Computed values

Within r2SCAN+D4, La2I2Br (space group C2/m) is found to have a net magnetic moment of 0.00 μB/formula unit.